Crystal & Space group & Functional & Result \\
\hline
monoclinic gold rhodium telluride AuRhTe$_{4}$ & C2/m & r²SCAN+rVV10 & unit cell volume (Z = 2) 304.3 Å³ \\
RuNiSi2 & P21 & DFT (PBEsol) & unit cell volume (8 atoms) 95.68 Å³ \\
monoclinic MgSnGe$_{2}$N$_{4}$ & Cm & PET-MAD-S 1.6+D3(BJ) (machine-learned potential) & unit cell volume 210.5 Å³; number of atoms in the cell 16 \\
orthorhombic intermetallic Ta$_{11}$Mo & Immm & DFT (PBEsol) & unit cell volume 418.5 Å³; number of atoms in the cell 24 \\